First-principles data

| crystal | space group | system | functional | result |
|---|---|---|---|---|
| TlSrCl3 | Cmcm | - | r²SCAN+rVV10 | nearest neighbours (Sr–Cl) 2.84 Å; nearest neighbours (Tl–Cl) 3.12 Å |
| Ge<sub>7</sub>Si<sub>25</sub>(-212) | No. 1 | terminated by Ge<sub>2</sub>Si<sub>14</sub> over Ge<sub>5</sub>Si<sub>11</sub>, from the bulk band edges | DFT (r2SCAN) | surface electron affinity 4.30 eV |
| Zn3SeS2 | Cc | S on Zn's site, site 4a at 0.02 0.41 0.01, in the growth that favours it most | r²SCAN with HSE06 band edges | formation energy with Fermi level in mid gap 2.78 eV |
| SSeSi | No. 12 | - | HSE06+BSE | binding energy of the lowest direct exciton 1.139 eV; refractive index at 589 nm with excitons 2.253 |